First-principles data

| compound | symmetry | functional | tuned percentage of short-range HF exchange [%] | spatial spread of the Wannier orbital on which the hybrid functional is tuned [Å²] |
|---|---|---|---|---|
| orthorhombic Ge2 N3 Na1 | Cmc2$_{1}$ | an optimally tuned hybrid (PBE-based) | 23.9 | 1.45 |
| triclinic K1 Sb1 Se2 | P$\bar{1}$ | an optimally tuned hybrid (PBE-based) | 30.0 | 2.43 |